Calculated properties

| Crystal | Space group | Functional | Result |
|---|---|---|---|
| CaCm(PO₄)₂ | P-1 | r²SCAN | sizes of spin moments (with spin-orbit coupling, Cm) 6.03 μB; net spin moment (with spin-orbit coupling) 5.82 μB per formula unit |
| Rb₂NpSnTe₄ | P2/m | r2SCAN+rVV10 | sizes of spin moments (with spin-orbit coupling, Np) 3.19 μB |
| MnPt₁₂Sn₃ | P4/mmm | r²SCAN | sizes of spin moments (with spin-orbit coupling, Mn) 4.17 μB; net spin moment (with spin-orbit coupling) 5.20 μB per formula unit |
| Mg₅MnAu₆ | Immm | r²SCAN | sizes of spin moments (with spin-orbit coupling, Mn) 4.24 μB |
| PuPdPH | P-6m2 | r²SCAN | sizes of spin moments (with spin-orbit coupling, Pu) 4.21 μB; net spin moment (with spin-orbit coupling) 0.03 μB per formula unit |
| TlCrOsO₆ | P312 | r²SCAN | sizes of spin moments (with spin-orbit coupling, Cr) 2.13 μB; sizes of spin moments (with spin-orbit coupling, Os) 0.72 μB |
| PuGa | Immm | r²SCAN | sizes of spin moments (with spin-orbit coupling, Pu) 4.90 μB; net spin moment (with spin-orbit coupling) 5.27 μB per formula unit |
| Rb₃NaPa₂Te₆ | C2/m | r2SCAN+rVV10 | sizes of spin moments (with spin-orbit coupling, Pa) 0.98 μB |
| Ti3Ni2IrGa3 | P-62m | r²SCAN | sizes of spin moments (with spin-orbit coupling, Ti) 0.28 μB; sizes of spin moments (with spin-orbit coupling, Ni) 0.23 μB; net spin moment (with spin-orbit coupling) 1.55 μB per formula unit |
| MnPt9Sn2 | P4/mmm | r²SCAN | sizes of spin moments (with spin-orbit coupling, Mn) 4.16 μB; net spin moment (with spin-orbit coupling) 5.00 μB per formula unit |
| CrPa8S17 | C2/m | r²SCAN | sizes of spin moments (with spin-orbit coupling, Cr) 2.97 μB; net spin moment (with spin-orbit coupling) 11.18 μB per formula unit |
| CsCuUTe₄ | P2₁/m | r2SCAN+rVV10 | sizes of spin moments (with spin-orbit coupling, U) 1.87 μB |
| Hf2ZrCo | P4/mmm | r²SCAN | sizes of spin moments (with spin-orbit coupling, Co) 1.46 μB; net spin moment (with spin-orbit coupling) 1.17 μB per formula unit |
| RhPd₂Pt | P4/mmm | r²SCAN | sizes of spin moments (with spin-orbit coupling, Rh) 1.21 μB; sizes of spin moments (with spin-orbit coupling, Pd) 0.41 μB; sizes of spin moments (with spin-orbit coupling, Pt) 0.23 μB; net spin moment (with spin-orbit coupling) 2.18 μB per formula unit |
| GdAuAs2 | Pnma | r²SCAN | sizes of spin moments (with spin-orbit coupling, Gd) 7.01 μB |
| Sc₂MgHf₂ | R-3m | r²SCAN | sizes of spin moments (with spin-orbit coupling, Sc) 0.32 μB |